First-principles data

Crystal & Symmetry & Case & Method & r2SCAN-calculated energy of nondissociative adsorption of H$_2$ [eV] \\
\hline
K$_{16}$Cd$_8$OTe$_{15}$ & Pmn2$_1$ & (010) slab & r2SCAN meta-GGA & -0.12 \\
LaGeSi & I4$_1$md & (112) slab & r2SCAN meta-GGA & -0.13 \\